Calculated properties

tetragonal TlCuMnN₂ (P4̄m2) by DFT-LDA (remark: another spin order may be lower) → net magnetic moment 1.83 μB per formula unit
rock-salt cobalt monohydride by r²SCAN → net magnetic moment 0.00 μB per formula unit
FeTcO3 (Cc) by r2SCAN+U+rVV10 → net magnetic moment 0.00 μB per formula unit
rhombohedral tristrontium tellurate (Sr₃TeO₆) (R3̄) by r²SCAN → net magnetic moment 0.00 μB per formula unit
9R-barium ruthenium trioxide by r²SCAN (remark: the magnetic order is undecided) → net magnetic moment 0.67 μB per formula unit
NbAu2Co (P4/mmm) by GGA-PBEsol (remark: another spin order may be lower) → net magnetic moment 1.70 μB per formula unit
orthorhombic Cu₂CdSnSe₂S₂ (Fmm2) by r²SCAN → net magnetic moment 0.00 μB per formula unit
monoclinic Ba₇CaGa₃₂O₅₆ (C2) by r²SCAN → net magnetic moment 0.00 μB per formula unit
tetragonal IrGe₂ (I4₁/acd) by r²SCAN → net magnetic moment 0.00 μB per formula unit
LiMgPtGe (F-43m) by r²SCAN → net magnetic moment 0.00 μB per formula unit
trigonal Ba₃Sc₂NpO₉ (P3̄m1) by r2SCAN+U → net magnetic moment 1.00 μB per formula unit
hexagonal Mn₃Ga (P6₃/mmc) by GGA-PBEsol (remark: not the ground state; doubtful: the run may have ended in a false, metastable or unconverged electronic or spin state) → net magnetic moment 3.35 μB per formula unit
Sb2CrO2S3 (I4/mmm) by r²SCAN (remark: another spin order may be lower) → net magnetic moment 2.74 μB per formula unit
orthorhombic LiScC₂ (Immm) by r²SCAN → net magnetic moment 0.00 μB per formula unit
tetragonal CeCo₉Si₄ (I4/mcm) by r²SCAN (remark: the magnetic order is undecided) → net magnetic moment 10.95 μB per formula unit
monoclinic Fr₂CuI₄ (P2₁/m) by r2SCAN+rVV10 → net magnetic moment 0.00 μB per formula unit
SmPtGeBr7 (C2/m) by r2SCAN+rVV10 (remark: 4f moments left out) → net magnetic moment 0.00 μB per formula unit
Mn3STe2 (P3m1) by HSE (remark: another spin order may be lower) → net magnetic moment 15.0 μB per formula unit
Ga2Al5 (C2/m) by r²SCAN → net magnetic moment 0.00 μB per formula unit
triclinic Li₂Mn₃O₇ (P1̄) by r²SCAN → net magnetic moment 0.00 μB per formula unit
LiAg7Ga8O16 (C2/m) by r2SCANh → net magnetic moment 0.00 μB per formula unit
orthorhombic HfReOs (Imma) by r²SCAN → net magnetic moment 0.00 μB per formula unit
trigonal RbMnIO₆ (P312) by r²SCAN → net magnetic moment 0.00 μB per formula unit
tetragonal MgZrAg (P4/nmm) by r²SCAN → net magnetic moment 0.00 μB per formula unit
LaSc24In7S48 (R3) by r2SCANh → net magnetic moment 0.00 μB per formula unit
tetragonal Zr₂Pd₃ZnIn₂ (P4̄m2) by r²SCAN → net magnetic moment 0.00 μB per formula unit
Mg2PbP2 (P-3m1) by r2SCAN+rVV10 → net magnetic moment 0.00 μB per formula unit
orthorhombic UPt (Cmcm) by DFT-LDA (remark: doubtful: a label or description may not fit the structure that was computed) → net magnetic moment 0.42 μB per formula unit
rhombohedral BaLa₃W₃ReN₁₂ (R3) by r²SCAN → net magnetic moment 0.00 μB per formula unit
orthorhombic BaSc₂F₈ (Cmmm) by r²SCAN → net magnetic moment 0.00 μB per formula unit
monoclinic Ba₃IrO₆ (C2/m) by sX-LDA (remark: other calculations of this phase find no net moment) → net magnetic moment 3.0 μB per formula unit
orthorhombic TaTi₂NbO₈ (Pmmm) by r²SCAN (remark: another spin order may be lower) → net magnetic moment 1.64 μB per formula unit